{"formula": "SrOs2O6", "sg": "P-31m", "xc": "LDA+U", "unit cell volume [Å³]": 120.9, "number of atoms in the cell": 9}
{"formula": "Y4B3", "sg": "P-31m", "xc": "r2SCAN", "unit cell volume (Z = 11) [Å³]": 1571}